Simulation summary

CsBi2F7 in Cmm2 was studied in DFT-r2SCAN, where its cell volume V equals 384.2 Å³ and its number of formula units Z equals 2.
Within DFT-r2SCAN, Sc4GaTe3 in P2/c is found to have a conventional cell volume (16 atoms) of 394.9 Å³.
Within DFT-PBEsol, Au₅Li in P6̄2m, No. 189 is found to have a unit-cell volume of 98.60 Å³ and a number of formula units Z of 1.
Within DFT-PBEsol, Li₂SrSnS₄ in I4̄2m, No. 121 is found to have a unit-cell volume (16 atoms) of 346.1 Å³ and a volume per atom of 21.63 Å³.
Within PET-OMat-S (machine-learned potential), cubic Th3P4-type titanium(IV) nitride is found to have a unit cell volume of 255.9 Å³ and a number of atoms in the cell of 28.
Within r²SCAN+D3(BJ), Ag₂HgSnS₂Se₂ in Fmm2, No. 42 is found to have a cell volume of 829.4 Å³ and a number of atoms in the cell of 32.
Within PET-MAD-S 1.6 (machine-learned potential), HgZn₇S₇Se in P3m1, No. 156 is found to have a volume of the conventional unit cell of 330.6 Å³, a number of formula units Z of 1 and a volume per atom of 20.66 Å³.
NaTaS₃ in R3c, No. 161 was studied in MACE-MPA-0+D3(BJ) (machine-learned potential), where its unit cell volume (hexagonal axes) equals 628.4 Å³ and its number of atoms in the cell equals 30.
V12FeCoNi2 in Fm-3 was studied in revPBE, where its conventional cell volume (64 atoms) equals 825.3 Å³ and its volume per atom equals 12.90 Å³.
Al3GaN4 in P-4m2 was studied in MACE-MPA-0 (machine-learned potential), where its conventional cell volume equals 87.34 Å³ and its number of atoms in the cell equals 8.
Within DFT-r2SCAN, Nb₃Te₄ in P6₃/m, No. 176 is found to have a unit cell volume of 370.6 Å³ and a number of formula units Z of 2.
VTe3 in Cmcm was studied in r²SCAN+rVV10, where its conventional cell volume equals 403.5 Å³ and its number of formula units Z equals 4.
BiInTe in Pnma, No. 62 was studied in DFT-r2SCAN, where its unit-cell volume equals 434.6 Å³ and its number of atoms in the cell equals 12.
Mg₂Cd₂SeTe₃ in R3m, No. 160 was studied in DFT-PBE, where its unit cell volume (hexagonal axes) equals 805.9 Å³ and its number of formula units Z equals 3.
Within DFT-r2SCAN, Fe₁₂PdPt₃ in Im3̄m, No. 229 is found to have a volume of the conventional unit cell (Z = 2) of 420.0 Å³ and a volume per atom of 13.13 Å³.
Within SCAN, YScN₂ in Pmmm, No. 47 is found to have a cell volume V of 156.3 Å³ and a number of formula units Z of 3.
Within DFT-PBEsol, MnAuNiIn in P4₂/mmc, No. 131 is found to have a conventional cell volume (8 atoms) of 122.1 Å³.
Within DFT-r2SCAN, ScNi4Ag in F-43m is found to have a conventional cell volume (Z = 4) of 310.1 Å³ and a volume per atom of 12.92 Å³.
Within SevenNet-l3i5 (machine-learned potential), Ba₄MgIn in P4/mmm, No. 123 is found to have a unit cell volume (6 atoms) of 326.3 Å³.
cesium hexaiodostannate(IV) double perovskite was studied in DFT-PBEsol, where its unit cell volume equals 1543 Å³ and its number of formula units Z equals 4.
HgGeO₃ in R3̄c, No. 167 was studied in TM, where its cell volume (hexagonal axes, Z = 6) equals 325.1 Å³.
Within r²SCAN+rVV10, Tl2HSeBr in P21/m is found to have a unit cell volume (Z = 2) of 269.2 Å³.
LaCoGe in I4₁md, No. 109 was studied in DFT-PBEsol, where its volume of the conventional unit cell equals 242.3 Å³ and its number of atoms in the cell equals 12.
HfTiNi2 in R-3m was studied in PET-OMat-S (machine-learned potential), where its unit cell volume (hexagonal axes) equals 181.6 Å³ and its number of atoms in the cell equals 12.